Computed values

- La$_4$AsP$_2$N (space group Cmcm): r²SCAN+rVV10 energy above hull 115 meV/atom, cohesive energy 5.63 eV/atom, density 5.39 g/cm³
- Ni$_5$Ga (space group Cmmm): r²SCAN electrons per atom (filled shells, Ni 3d) 8.8, band centre from the Fermi level (filled shells, Ni 3d) -2.10 eV, electrons per atom (filled shells, Ga 4s) 1.3, band centre from the Fermi level (filled shells, Ga 4s) -7.75 eV, electrons per atom (filled shells, Ga 4p) 2.6, band centre from the Fermi level (filled shells, Ga 4p) -4.41 eV
- Cr2VS4 (space group C2/m): r²SCAN field gradient Vzz (Cr) 1.01 ×10²¹ V/m², field gradient's asymmetry (Cr) 0.74, quadrupole coupling size (Cr) 3.68 MHz, highest NQR line (Cr) 2.00 MHz, field gradient Vzz (V) 1.29 ×10²¹ V/m², field gradient's asymmetry (V) 0.98
- Sr$_3$MgAl (space group Cmcm): r²SCAN permittivity at 633 nm (ε1) -5.4, permittivity at 633 nm (ε2) 7.4
- Al(OH)2Br·2H2O (space group C2/c): r²SCAN+rVV10 mean on site force constant (Al) 371 N/m, mean on site force constant (O) 538 N/m, mean on site force constant (H) 267 N/m, mean on site force constant (Br) 39 N/m
- Na2USiO6 (space group P42/m): r²SCAN electron density of states mass 33 m_e, effective density of conduction states at 300 K 4.8e+21 per cm³, distance to the next conduction band 0.00 eV, hole mass 2.9 m_e, hole density of states mass 7.1 m_e, effective density of valence states at 300 K 4.7e+20 per cm³
- YMgCu$_4$ (space group F$\bar{4}$3m), Al in dilute solid solution: r²SCAN (remark: it replaces Cu) heat of solution at saturation 0.02 eV, change of volume 4.4 Å³ per solute atom
- GaAlAsBi (space group R3m), on the lattice of GaAlAsSb: HSE06 calculated band gap 0.00 eV
- PaSBr$_3$ (space group C2/m): r²SCAN+rVV10 layer ionisation energy 7.26 eV, layer electron affinity 5.26 eV, layer thickness between outermost nuclei 4.99 Å, layer spacing in the crystal 6.28 Å, shortest contact between layers 3.54 Å
- MgHg$_2$SSe$_2$ (space group Cmc2$_1$), (110) surface, 12.6 Å film: HSE06 mean distance to the nearest neighbour 2.503 Å, distance between the film's outermost nuclei 10.99 Å, shortest distance between two atoms 2.371 Å
- YbOsO$_3$ (space group Cmcm): HSE06 sizes of the largest moments within atomic spheres (Yb) 0.97 μB, sizes of the largest moments within atomic spheres (Os) 0.54 μB
- Ni8Ge2B3 (space group Pmmn): r²SCAN elastic constant (C44) 95.3 GPa, elastic constant (C55) 95.4 GPa, elastic constant (C66) 132 GPa